[r2SCAN+rVV10] AgAsP2Se6 [R-3]: density-of-states mass of conduction electrons = 4.0 mₑ, CB effective density of states at 300 K = 2e+20 cm^-3, energy difference between the first and second conduction bands = 0.00 eV, effective mass of a hole (m*_h) = 1.5 mₑ, m_h* (DOS) = 3.9 mₑ, hole effective density of states (Nv) at 300 K = 1.9e+20 cm^-3
[r²SCAN] monoclinic HgTiO3 [P2_1/c]: density = 7.08 g cm⁻³, atomisation energy per atom = 4.83 eV per atom